LaAgAs2 (Pbcm), (120) surface, terminated by As over As and La
functional: r2SCAN
outward relaxation of surface As atoms relative to the slab center: 0.06 Å

amorphous SiO2, interstitial Cu, mean over sites, Fermi level at the valence band's top, against fcc Cu
functional: r2SCAN
remark: the same calculation in HSE06 failed its lab check; a learned potential made the glass
E_f (q = +2): -0.83 eV
E_f (q = +1): -0.93 eV
E_f (q = 0): 3.60 eV
E_f (q = -1): 8.27 eV

CaMg2Au4Zn (R-3m)
functional: r2SCAN
calcium 3d density of states at the Fermi energy per eV per calcium atom: 0.38
gold 5d density of states at the Fermi energy per eV per gold atom: 0.043
zinc 3d density of states at the Fermi energy per eV per zinc atom: 0.004

MgFe3(PO4)3 (P1)
functional: r2SCAN+U shifted to the HSE06 gap
long-wavelength limit of the optical refractive index n_∞: 1.67
electronic dielectric constant: 2.80
refractive index at 589 nm: 1.72
optical anisotropy Δn in the long-wavelength limit: 0.081
birefringence at 589 nm: 0.114
direct absorption edge (α = 1 μm⁻¹): 2.92 eV

LaRu6Ge3Si (P-6m2)
functional: r2SCAN
volume per atom: 16 Å³ per atom

Ni2RhSn (C2/m)
functional: r2SCAN
modulus of the Rh atomic spin moment with SO coupling: 0.28 μB
net spin magnetic moment including spin–orbit interaction: 0.90 μB per formula unit

cobalt triphosphide skutterudite
functional: r2SCAN
bulk modulus: 158 GPa
lab value: bulk modulus = 152 GPa (skutterudite)

layered perovskite Sr2RuO4 (I4/mmm)
functional: optB86b-vdW
bulk modulus: 146 GPa